First-principles data

We ran OFR2 on MnFe2Co [I4/mmm, tetragonal] and found that its magnetic moment per atom is 1.2 Bohr magnetons per atom.
We ran DFT (r2SCAN) on CaNiGe2 [Cmcm, orthorhombic] and found that its per-atom electron population of the occupied Ni(3d) states is 8.9, its occupied Ni 3d band center relative to the Fermi level is -2.19 eV, its per-atom electron population of the occupied Ge(4s) states is 1.5, its occupied Ge 4s band center relative to the Fermi level is -8.86 eV, its per-atom electron population of the occupied Ge(4p) states is 3.2 and its occupied Ge 4p band center relative to the Fermi level is -3.16 eV.
We ran r2SCAN with spin–orbit coupling on electron transport in BaCuScTeSe2 [Cmcm, orthorhombic] (remark: The undoped crystal's own electrons and holes change the coefficient by 10 μV/K or more up to 10¹⁸ per cm³ at 600 K and up to 10¹⁹ at 900 K, and the second set's often at heavier doping and lower temperature too. Those values, of which some even have their sign reversed, hang on the gap, and on giving electrons and holes the same relaxation time. r2SCAN usually makes a gap too narrow. HSE06 gives these bands a gap of 0.93 eV) and found that its 300 K Seebeck coefficient when doped to 1e+18 carriers per cubic centimeter is -485 μV/K, its 300 K Seebeck coefficient when doped to 1e+19 carriers per cubic centimeter is -289 μV/K, its 300 K Seebeck coefficient when doped to 1e+20 carriers per cubic centimeter is -117 μV/K and its 300 K Seebeck coefficient when doped to 1e+21 carriers per cubic centimeter is -32 μV/K.
When MgNiPt2 [Cmmm, orthorhombic] is calculated with DFT (r2SCAN), the ΔE_f is -0.5 eV per atom.
We ran r2SCAN and r2SCAN+rVV10 on ZnBeTe2 [P-4m2, tetragonal] (remark: signs depend on the cell's orientation) and found that its ionic contribution to the clamped EO tensor element r51 is -0.06 pm/V and its ionic contribution to the clamped EO tensor element r13 is -0.39 pm/V.
We ran DFT (r2SCAN) on Pd4AgSn [C2/m, monoclinic] and found that its per-atom electron population of the occupied Pd(4d) states is 9.4, its occupied Pd 4d band center relative to the Fermi level is -2.55 eV, its per-atom electron population of the occupied Ag(4d) states is 9.8, its occupied Ag 4d band center relative to the Fermi level is -4.70 eV, its per-atom electron population of the occupied Sn(5s) states is 1.4 and its occupied Sn 5s band center relative to the Fermi level is -8.14 eV.
When a Pt(111)/NbB2(10-11) stack is calculated with r2SCAN+rVV10, the ideal work of separation is 3.78 J m⁻², the d_min (film–substrate) is 2.08 Å and the Φ(Pt) − Φ(NbB2) is 1.45 eV.
We ran HSE06 with spin–orbit coupling on hole carriers in K2CuP [Cmcm, orthorhombic] and found that its 900 K Seebeck coefficient when doped to 1e+18 carriers per cubic centimeter is 787 μV/K, its 900 K Seebeck coefficient when doped to 1e+19 carriers per cubic centimeter is 589 μV/K, its 900 K Seebeck coefficient when doped to 1e+20 carriers per cubic centimeter is 392 μV/K and its 900 K Seebeck coefficient when doped to 1e+21 carriers per cubic centimeter is 204 μV/K.
We ran r2SCAN with spin–orbit coupling on HgSb2F12 [P-1] and found that its spin-splitting energy ΔE (VB) is 0.00 meV, its valence-band spin-splitting coefficient α is 0.00 eV Å, its magnitude of the conduction-band spin splitting is 0.00 meV and its spin-splitting strength α in the conduction band is 0.00 eV Å.
We ran r2SCAN+rVV10 on Ir2Al3 [P-3m1, trigonal] and found that its ΔE_f is -0.8 eV per atom.
When hole carriers in NbO2 [C2/m, monoclinic] is calculated with r2SCAN with spin–orbit coupling (remark: The undoped crystal's own electrons and holes change the coefficient by 10 μV/K or more up to 10²¹ per cm³ at 300 K, up to 10²¹ at 600 K and up to 10²¹ at 900 K, and the second set's often at heavier doping and lower temperature too. Those values, of which some even have their sign reversed, hang on the overlap, and on giving electrons and holes the same relaxation time. r2SCAN can close a real gap. HSE06 gives these bands a gap of 0.33 eV), the maximum power factor divided by relaxation time at 300 K is 11 ×10¹⁰ W/(m K² s), the maximum power factor divided by relaxation time at 600 K is 4.1 ×10¹⁰ W/(m K² s) and the maximum power factor divided by relaxation time at 900 K is 0.00022 ×10¹⁰ W/(m K² s).
When electron transport in Mg3Nb2O8 [C2/m, monoclinic] is calculated with HSE06 with spin–orbit coupling, the maximum power factor divided by relaxation time at 300 K is 10 ×10¹⁰ W/(m K² s), the maximum power factor divided by relaxation time at 600 K is 16 ×10¹⁰ W/(m K² s) and the maximum power factor divided by relaxation time at 900 K is 17 ×10¹⁰ W/(m K² s).
When Cr3O4 [I41/amd, tetragonal] is calculated with r2SCAN+U, the magnetic moment per atom is 0.0 Bohr magnetons per atom.
When Ni3AuSb8(0001) [R-3, rhombohedral] (7.3 Å film) is calculated with hybrid DFT (HSE06), the vacuum work function is 4.6 eV.
When a random alloy of IrSbS0.75Te0.25 [P213] is calculated with hybrid DFT (HSE06), the calculated VBM–CBM gap is 1.9 eV.
We ran DFT (r2SCAN) on Sc2Pt3AuSi4 [P-4m2, tetragonal] and found that its colour parameter L* is 73, its CIELAB a* is 0.00, its CIELAB b* is -1 and its chroma (C*_ab) is 1.
When Nb2TiC3 [C2/m, monoclinic] is calculated with SevenNet-l3i5 (machine-learned potential), the G_VRH is 174.5 GPa, the Hill-averaged Young's modulus is 433.6 GPa, the ν_H is 0.242, the longitudinal sound velocity v_l (polycrystalline) is 8.707 km/s, the aggregate shear-wave velocity V_S is 5.078 km/s and the Θ_D (elastic) is 753.3 K.
We ran hybrid DFT (HSE06) on LiNbWO6 [P-421m] and found that its calculated VBM–CBM gap is 4.0 eV.
We ran DFT (r2SCAN) on Cu3ZnV4O14 [P1, triclinic] and found that its shear elastic modulus is 30.4 GPa, its Young's modulus is 80.0 GPa, its Poisson ratio is 0.32, its ρ_calc is 3.89 g/cm3, its hydrostatic bulk modulus is 60.2 GPa and its A^U is 2.2.
We ran DFT (r2SCAN) on Y2Mg(001) [Cmcm, orthorhombic] (terminated by Y2Mg over Y2Mg) and found that its isotropic part of the surface stress tensor (positive for tension) is 0.5 N/m.
When C6F15P [R-3, rhombohedral] (at 1.5 GPa) is calculated with optB86b-vdW, the calculated minimum vertical band gap is 4.843 eV.
We ran DFT (PBEsol) on ordered Ge0.75Si0.25 [P21/m, monoclinic] (+1% biaxial strain in the (001) plane) and found that its average volume per atom is 22 Å³/atom.
When an IrO2(110)/CaS(100) stack is calculated with r2SCAN+rVV10, the d_min (film–substrate) is 2.20 Å and the interfacial dipole is 2.14 eV.
We ran DFT (r2SCAN) on Pd2InGe [P21/m, monoclinic] and found that its average Bader charge of Pd is -0.52 e, its average Bader charge of In is 0.64 e and its average Bader charge of Ge is 0.40 e.